{"formula": "rhombohedral MoHfTaP3", "sg": "R3, no. 146", "xc": "r2SCAN+SOC", "cell volume (hexagonal axes, 18 atoms) [Å³]": 287.6}
{"formula": "Si", "xc": "LDA", "cell volume (8 atoms) [Å³]": 158.0}
{"formula": "monoclinic V3NaO8", "sg": "P2_1/m, no. 11", "xc": "r2SCAN+rVV10", "cell volume (24 atoms) [Å³]": 303.6}
{"formula": "orthorhombic SnHfSi2O8", "sg": "Immm, no. 71", "xc": "PBE", "cell volume (Z = 2) [Å³]": 246.9, "volume per atom [Å³]": 10.29}